crystal & symmetry & theory & result \\
\hline
LiLaPdGe$_2$ & No. 119 & DFT-r2SCAN & states at the Fermi level per eV per atom of its element (La 5d) 0.62; states at the Fermi level per eV per atom of its element (La 4f) 0.086; states at the Fermi level per eV per atom of its element (Pd 4d) 0.25; states at the Fermi level per eV per atom of its element (Ge 4s) 0.036; states at the Fermi level per eV per atom of its element (Ge 4p) 0.43 \\
MnRh$_3$Ga$_4$ & No. 123 & DFT-r2SCAN & states at the Fermi level per eV per atom of its element (Mn 3d) 0.43; states at the Fermi level per eV per atom of its element (Rh 4d) 0.28; states at the Fermi level per eV per atom of its element (Ga 4s) 0.046; states at the Fermi level per eV per atom of its element (Ga 4p) 0.13 \\
Ti4Sb3 & I-43d & DFT-r2SCAN & states at the Fermi level per eV per atom of its element (Ti 3d) 1.33; states at the Fermi level per eV per atom of its element (Sb 5s) 0.013; states at the Fermi level per eV per atom of its element (Sb 5p) 0.15 \\
Hf$_2$TiCu$_4$Si$_4$ & No. 71 & DFT-r2SCAN & states at the Fermi level per eV per atom of its element (Hf 5d) 0.88; states at the Fermi level per eV per atom of its element (Ti 3d) 1.64; states at the Fermi level per eV per atom of its element (Cu 3d) 0.090; states at the Fermi level per eV per atom of its element (Si 3p) 0.12 \\
Ta$_3$Nb$_2$Ru & No. 74 & DFT-r2SCAN & states at the Fermi level per eV per atom of its element (Ta 5d) 0.61; states at the Fermi level per eV per atom of its element (Nb 4d) 0.87; states at the Fermi level per eV per atom of its element (Ru 4d) 0.37 \\
Fe$_2$Ni$_9$Zn & No. 123 & DFT-r2SCAN & states at the Fermi level per eV per atom of its element (Fe 3d) 0.19; states at the Fermi level per eV per atom of its element (Ni 3d) 0.45; states at the Fermi level per eV per atom of its element (Zn 3d) 0.013 \\
Ta$_3$Nb$_2$Al & No. 65 & DFT-r2SCAN & states at the Fermi level per eV per atom of its element (Ta 5d) 0.83; states at the Fermi level per eV per atom of its element (Nb 4d) 0.77; states at the Fermi level per eV per atom of its element (Al 3p) 0.29 \\
Sc$_2$RhIrGa$_4$ & No. 38 & DFT-r2SCAN & states at the Fermi level per eV per atom of its element (Sc 3d) 0.81; states at the Fermi level per eV per atom of its element (Rh 4d) 0.47; states at the Fermi level per eV per atom of its element (Ir 5d) 0.51; states at the Fermi level per eV per atom of its element (Ga 4s) 0.035; states at the Fermi level per eV per atom of its element (Ga 4p) 0.37 \\
Y2Fe & I4/mmm & r2SCAN+rVV10 & states at the Fermi level per eV per atom of its element (Y 4d) 0.73; states at the Fermi level per eV per atom of its element (Fe 3d) 1.49 \\
Ta$_5$Ga$_2$Sn & No. 69 & DFT-r2SCAN & states at the Fermi level per eV per atom of its element (Ta 5d) 0.84; states at the Fermi level per eV per atom of its element (Ga 4s) 0.014; states at the Fermi level per eV per atom of its element (Ga 4p) 0.14; states at the Fermi level per eV per atom of its element (Sn 5s) 0.023; states at the Fermi level per eV per atom of its element (Sn 5p) 0.11 \\
La2Cu2Si & C2/m & DFT-r2SCAN & states at the Fermi level per eV per atom of its element (La 5d) 1.02; states at the Fermi level per eV per atom of its element (La 4f) 0.095; states at the Fermi level per eV per atom of its element (Cu 3d) 0.086; states at the Fermi level per eV per atom of its element (Si 3p) 0.43 \\
CaTi$_2$Sb$_2$O & No. 123 & DFT-r2SCAN & states at the Fermi level per eV per atom of its element (Ca 3d) 0.045; states at the Fermi level per eV per atom of its element (Ti 3d) 0.25; states at the Fermi level per eV per atom of its element (Sb 5s) 0.005; states at the Fermi level per eV per atom of its element (Sb 5p) 0.16; states at the Fermi level per eV per atom of its element (O 2p) 0.019 \\
PrPt$_4$B & No. 191 & DFT-r2SCAN & states at the Fermi level per eV per atom of its element (Pr 5d) 0.39; states at the Fermi level per eV per atom of its element (Pt 5d) 0.19; states at the Fermi level per eV per atom of its element (B 2p) 0.17 \\
Sc$_4$AgAu$_5$ & No. 123 & DFT-r2SCAN & states at the Fermi level per eV per atom of its element (Sc 3d) 0.72; states at the Fermi level per eV per atom of its element (Ag 4d) 0.029; states at the Fermi level per eV per atom of its element (Au 5d) 0.077 \\
Ba$_2$Ag$_7$In$_{12}$ & No. 174 & DFT-r2SCAN & states at the Fermi level per eV per atom of its element (Ba 5d) 0.44; states at the Fermi level per eV per atom of its element (Ag 4d) 0.056; states at the Fermi level per eV per atom of its element (In 5s) 0.11; states at the Fermi level per eV per atom of its element (In 5p) 0.36 \\
NiAsSe & No. 14 & DFT-r2SCAN & states at the Fermi level per eV per atom of its element (Ni 3d) 0.77; states at the Fermi level per eV per atom of its element (As 4s) 0.094; states at the Fermi level per eV per atom of its element (As 4p) 0.30; states at the Fermi level per eV per atom of its element (Se 4p) 0.35 \\
BaMg$_2$Zn$_6$ & No. 71 & DFT-r2SCAN & states at the Fermi level per eV per atom of its element (Ba 5d) 1.22; states at the Fermi level per eV per atom of its element (Zn 3d) 0.006 \\
La$_5$Mg$_8$Sn$_8$ & No. 12 & DFT-r2SCAN & states at the Fermi level per eV per atom of its element (La 5d) 0.81; states at the Fermi level per eV per atom of its element (La 4f) 0.068; states at the Fermi level per eV per atom of its element (Sn 5s) 0.009; states at the Fermi level per eV per atom of its element (Sn 5p) 0.16 \\
Ag2Au3Zn2 & C2/m & DFT-r2SCAN & states at the Fermi level per eV per atom of its element (Ag 4d) 0.039; states at the Fermi level per eV per atom of its element (Au 5d) 0.060; states at the Fermi level per eV per atom of its element (Zn 3d) 0.005 \\
Y$_8$Sb$_3$PTe$_4$ & No. 166 & r2SCAN+rVV10 & states at the Fermi level per eV per atom of its element (Y 4d) 0.73; states at the Fermi level per eV per atom of its element (Sb 5s) 0.004; states at the Fermi level per eV per atom of its element (Sb 5p) 0.090; states at the Fermi level per eV per atom of its element (P 3p) 0.053; states at the Fermi level per eV per atom of its element (Te 5s) 0.005; states at the Fermi level per eV per atom of its element (Te 5p) 0.093 \\
GdNi$_2$GeSi & No. 107 & DFT-r2SCAN & states at the Fermi level per eV per atom of its element (Gd 5d) 0.73; states at the Fermi level per eV per atom of its element (Gd 4f) 0.035; states at the Fermi level per eV per atom of its element (Ni 3d) 0.78; states at the Fermi level per eV per atom of its element (Ge 4s) 0.041; states at the Fermi level per eV per atom of its element (Ge 4p) 0.37; states at the Fermi level per eV per atom of its element (Si 3p) 0.32 \\
La3ScZn4 & P4/mmm & DFT-r2SCAN & states at the Fermi level per eV per atom of its element (La 5d) 1.48; states at the Fermi level per eV per atom of its element (La 4f) 0.16; states at the Fermi level per eV per atom of its element (Sc 3d) 1.24; states at the Fermi level per eV per atom of its element (Zn 3d) 0.016 \\
Ni5Pt2Si3 & Cmc21 & DFT-r2SCAN & states at the Fermi level per eV per atom of its element (Ni 3d) 0.63; states at the Fermi level per eV per atom of its element (Pt 5d) 0.23; states at the Fermi level per eV per atom of its element (Si 3p) 0.31 \\
Sr$_3$NiFe$_2$O$_9$ & No. 164 & r2SCAN+U & states at the Fermi level per eV per atom of its element (Sr 4d) 0.013; states at the Fermi level per eV per atom of its element (Ni 3d) 0.065; states at the Fermi level per eV per atom of its element (Fe 3d) 0.064; states at the Fermi level per eV per atom of its element (O 2p) 0.34 \\